Compound, Space group, Method, Result
Cu3GaO6, "P-3m1, #164", r²SCAN, volume of the unit cell 101.9 Å³; number of atoms in the cell 10; volume per atom 10.19 Å³
LiNbO2 (lithium niobite), "P6_3/mmc, #194", r²SCAN, unit cell volume 76.16 Å³; number of formula units Z 2